At the r2SCAN meta-GGA level, β-SrGe(PO₄)₂(112̄) (outermost layer O, subsurface O and 2 O) shows a surface energy per unit area of 0.7 J/m².
At the r2SCAN meta-GGA level, the (001) surface of HoGaO3 (Pnma) shows a surface energy per unit area of 1.6 J/m².